Task: estimate the r2SCAN+rVV10 shifted to the HSE06 gap result for SmYGeBr2 in P3m1.
Answer: n_∞ 3.40, ion-clamped dielectric constant 11.6, 589 nm refractive index 2.27, Δn(λ → ∞) 0.999, birefringence value (Δn) at λ = 589 nm 1.209 and lowest photon energy with direct absorption coefficient α_dir ≥ 1 μm⁻¹ 0.87 eV

Q: What does r²SCAN give for Pd8PtSb2 in Immm?
A: The bulk modulus K is 164 GPa.

Q: What does MS1 give for BeAg2GeS4 in I-42m?
A: The CBM effective mass is 0.24 m0.

Task: estimate the HSE result for Mo on Si's site in amorphous Si4O5N2 (remark: this method failed its lab check in oxides; a learned potential made the glass; HSE06 spreads holes too much in silica; often metastable).
Answer: standard deviation of the (+2/+1) charge transition level above the VBM across sites 0.26 eV

Measurements on Al on HfO2 find a Schottky barrier for electrons of 2.3 eV (film, zero-field, Al/HfO2/SiO2/Si stack, internal photoemission).
Task: estimate the r2SCAN+rVV10 with HSE06 band edges result for tetragonal HfO2(001) with an Al(100) overlayer (remark: this method failed a lab check: a barrier's change between two metals on one substrate).
Answer: Schottky barrier Φ_n 1.26 eV and Schottky barrier Φ_p 5.04 eV

Q: What does r²SCAN give for Cs2Li3At5 in C2/m (+1.2% equibiaxial strain in (100))?
A: The lowest Γ-point phonon frequency excluding acoustic modes (imaginary reported as negative) is 19.73 1/cm.

Task: estimate the r²SCAN result for the (100) surface of Co3Cu4 in I4mm (3.7 Å film).
Answer: ⟨d_NN⟩ 2.342 angstrom, extent of the slab's atomic coordinates along the surface normal 3.437 angstrom and minimum interatomic distance 2.055 angstrom

Task: estimate the r²SCAN result for YMg7Ag5 in Imm2.
Answer: occupation n_4d per Y atom 2.5, centroid of the occupied Y 4d PDOS (E_F = 0) -1.37 eV, occupation n_4d per Ag atom 9.9 and centroid of the occupied Ag 4d PDOS (E_F = 0) -5.22 eV